First-principles data

Q: What does BLYP give for CaAuP (P6_3/mmc)?
A: The unit cell volume is 134.9 Å³ and the number of formula units Z is 2.

Q: What does HSE06 give for Cs2CdSnTe4 (I-42m)?
A: The unit cell volume is 655.4 Å³, the number of atoms in the cell is 16 and the volume per atom is 40.96 Å³.

Task: estimate the r²SCAN result for PtTi2O6 (P2_1/c).
Answer: unit cell volume 187.7 Å³ and number of formula units Z 2

Task: estimate the MS0 result for Mg5HgS4Te2 (P3m1).
Answer: unit cell volume (12 atoms) 319.5 Å³

Q: What does PBE+D4 give for CdO (Fm-3m)?
A: The unit cell volume is 106.8 Å³ and the number of formula units Z is 4.

Q: What does r2SCAN+rVV10 give for Tl2SeCl6 (Fm-3m)?
A: The unit cell volume is 935.3 Å³ and the number of atoms in the cell is 36.

Task: estimate the r2SCAN+D3(BJ) result for C2H3As (Cmc2_1).
Answer: unit cell volume 333.7 Å³ and number of atoms in the cell 24

Task: estimate the r²SCAN result for MnAl3 (Pm-3m).
Answer: unit cell volume (Z = 1) 59.16 Å³

Task: estimate the r²SCAN result for TlPb2IrO8 (Cmmm).
Answer: unit cell volume 320.6 Å³ and number of formula units Z 2

Task: estimate the r²SCAN result for GaB3N4 (Cm).
Answer: unit cell volume 115.9 Å³ and number of formula units Z 2

Q: What does r2SCAN+rVV10 give for Ba2SeS (R3m)?
A: The unit cell volume (hexagonal axes) is 410.5 Å³ and the number of formula units Z is 3.

Task: estimate the LDA result for InAl3P2As2 (Amm2).
Answer: unit cell volume (16 atoms) 356.0 Å³

Task: estimate the r²SCAN result for Li2BaSiS4 (I-42m).
Answer: unit cell volume (16 atoms) 352.1 Å³ and volume per atom 22.01 Å³

Q: What does r2SCAN+rVV10 give for CdZnSn2Sb4 (I-4)?
A: The unit cell volume is 523.0 Å³ and the number of atoms in the cell is 16.

Q: What does GGA-PBEsol give for YSn (Cmcm)?
A: The unit cell volume is 212.7 Å³ and the number of atoms in the cell is 8.

Task: estimate the GGA-PBEsol result for GaAlAsSb (Pmc2_1).
Answer: unit cell volume 206.0 Å³ and number of formula units Z 2

Task: estimate the r²SCAN result for Cs3HS2O8 (C2/m).
Answer: unit cell volume (Z = 2) 507.1 Å³

Q: What does r2SCAN+rVV10 give for C5H7O2Tl (Iba2)?
A: The unit cell volume (120 atoms) is 1187 Å³ and the volume per atom is 9.890 Å³.

Task: estimate the PET-OMat-S (machine-learned potential) result for LaTiTaO6 (P312).
Answer: unit cell volume (Z = 1) 124.0 Å³

Q: What does r²SCAN give for BaPd2Ga (P63/mmc)?
A: The unit cell volume (8 atoms) is 189.4 Å³.

Task: estimate the r²SCAN result for SrBi2 (Cmcm).
Answer: unit cell volume (12 atoms) 409.3 Å³

Task: estimate the r²SCAN result for W5TaNi2 (P-4m2).
Answer: unit cell volume (8 atoms) 118.8 Å³

Task: estimate the GAM result for Ta2CrCo (Fm-3m).
Answer: unit cell volume (Z = 4) 233.7 Å³

Task: estimate the SevenNet-0 (machine-learned potential) result for A15 Cr3Si.
Answer: unit cell volume (Z = 2) 92.21 Å³ and volume per atom 11.53 Å³

Q: What does GGA-PBEsol give for Mo2AsP (P-6m2)?
A: The unit cell volume is 59.73 Å³ and the number of formula units Z is 1.

Q: What does r²SCAN give for Fr2CaCl4 (I4/mmm)?
A: The unit cell volume is 516.7 Å³ and the number of atoms in the cell is 14.

Q: What does GFN1-xTB (tight binding) give for Ga4P3N (Pm-3m)?
A: The unit cell volume (Z = 1) is 135.5 Å³.

Task: estimate the r²SCAN result for GeSi3 (C2).
Answer: unit cell volume 303.2 Å³ and number of formula units Z 4

Task: estimate the GGA-PBEsol result for In2BP2As (I-4m2).
Answer: unit cell volume (12 atoms) 249.2 Å³

Task: estimate the r²SCAN result for CrNbO4 (I-4m2).
Answer: unit cell volume 143.9 Å³, number of atoms in the cell 12 and volume per atom 11.99 Å³

Q: What does GGA-PBEsol give for TiVMn3Sn (P3m1)?
A: The unit cell volume (Z = 1) is 78.36 Å³.

Q: What does GGA-PBEsol give for CoPdSi4 (R-3m)?
A: The unit cell volume (hexagonal axes, 18 atoms) is 251.8 Å³.